Co2TiO6Te (space group #147) | r²SCAN+U+rVV10 | total magnetic moment: 0.00 μB per formula unit